Computed values

When TaMo4 [I4/mmm, no. 139] is calculated with r2SCAN, harmonic, the ratio of the lowest phonon gap's upper edge to its lower (1 if there is no gap) by r2SCAN is 1, the zero-point energy by r2SCAN is 35.8 meV per atom and the vibrational entropy at 298 K by r2SCAN is 143.5 J/(mol K).